BaAg2SnSe4 (space group Ama2) by r2SCAN+rVV10 shifted to the HSE06 gap → n∞ 2.62, high-frequency dielectric constant ε∞ 6.89, refractive index at 589 nm 3.09, long-wavelength refractive-index anisotropy 0.224, Δn at 589 nm 0.512, direct optical absorption onset E_onset at 1 μm⁻¹ 1.94 eV